Simulation summary

Q: What does DFT-PBEsol give for potassium silver fluoride (KAgF4) (I4/mcm)?
A: The elastic constant C33 is 51.83 GPa, the elastic constant C44 is 10.11 GPa, the Poisson's ratio (Hill average) is 0.320, the longitudinal speed of sound in a polycrystal is 3.258 km/s, the transverse speed of sound in a polycrystal is 1.676 km/s and the elastic Debye temperature is 219.1 K.